First-principles data

With r2SCAN, we obtain for MgZr2TiN [No. 123] a magnitude of C_Q(Zr) of 49.9 MHz, a highest Zr NQR frequency of 14.9 MHz, a principal component of the electric field gradient at the titanium site of -10.1 ×10²¹ V/m², an EFG asymmetry (Ti) of 0.00, a magnitude of C_Q(Ti) of 60.2 MHz and a highest Ti NQR frequency of 12.9 MHz. Calculations on EuHI [No. 129] with r2SCAN+rVV10 yield a magnitude of C_Q(H) of 0.0041 MHz, a highest H NQR frequency of 0.003 MHz, a principal component of the electric field gradient at the iodine site of -1.10 ×10²¹ V/m², an EFG asymmetry (I) of 0.00, a magnitude of C_Q(I) of 18.3 MHz and a highest I NQR frequency of 5.48 MHz. Calculations on HfCoZn2 [Pmmn] with r2SCAN yield a magnitude of C_Q(Co) of 28.1 MHz, a highest Co NQR frequency of 6.01 MHz, a principal component of the electric field gradient at the zinc site of 3.24 ×10²¹ V/m², an EFG asymmetry (Zn) of 0.32, a magnitude of C_Q(Zn) of 9.56 MHz and a highest Zn NQR frequency of 2.81 MHz. With r2SCAN+rVV10, we obtain for BaSrAg2Bi2 [No. 164] a magnitude of C_Q(Sr) of 3.19 MHz, a highest Sr NQR frequency of 0.531 MHz, a principal component of the electric field gradient at the silver site of 14.1 ×10²¹ V/m², an EFG asymmetry (Ag) of 0.00, a principal component of the electric field gradient at the bismuth site of -32.6 ×10²¹ V/m² and an EFG asymmetry (Bi) of 0.00. Calculations on Ba2LaRh4Sb3 [No. 115] with r2SCAN yield a magnitude of C_Q(La) of 122 MHz and a highest La NQR frequency of 26.1 MHz. Calculations on BaGa4Al3 [P4/mmm] with r2SCAN yield a magnitude of C_Q(Ga) of 20.3 MHz and a highest Ga NQR frequency of 10.1 MHz. With r2SCAN, we obtain for Sc2Ti2CBi2 [No. 139] a magnitude of C_Q(Bi) of 32.7 MHz and a highest Bi NQR frequency of 5.41 MHz. With r2SCAN+U+rVV10, we obtain for C4H14N2O10Te2V2 [No. 14] a magnitude of C_Q(V) of 5.60 MHz, a highest V NQR frequency of 1.12 MHz, a principal component of the electric field gradient at the tellurium site of -48.2 ×10²¹ V/m² and an EFG asymmetry (Te) of 0.06. With r2SCAN, we obtain for RbNa(SH)2 [I4/m] a magnitude of C_Q(Na) of 1.50 MHz, a highest Na NQR frequency of 0.751 MHz, a principal component of the electric field gradient at the hydrogen site of 2.11 ×10²¹ V/m², an EFG asymmetry (H) of 0.01, a magnitude of C_Q(H) of 0.146 MHz and a highest H NQR frequency of 0.110 MHz. Calculations on BaMg2Au4Zn [R-3m] with r2SCAN yield a magnitude of C_Q(Mg) of 6.16 MHz, a highest Mg NQR frequency of 1.85 MHz, a principal component of the electric field gradient at the zinc site of 1.76 ×10²¹ V/m², an EFG asymmetry (Zn) of 0.00, a magnitude of C_Q(Zn) of 5.18 MHz and a highest Zn NQR frequency of 1.55 MHz. With r2SCAN+rVV10, we obtain for C16H24Br2N4O2S2 [P-1] a magnitude of C_Q(S) of 31.2 MHz, a highest S NQR frequency of 16.9 MHz, a principal component of the electric field gradient at the bromine site of -3.85 ×10²¹ V/m², an EFG asymmetry (Br) of 0.75, a magnitude of C_Q(Br) of 28.8 MHz and a highest Br NQR frequency of 15.7 MHz. With r2SCAN+rVV10, we obtain for Sr4SbS2 [No. 63] a magnitude of C_Q(S) of 2.11 MHz and a highest S NQR frequency of 1.08 MHz.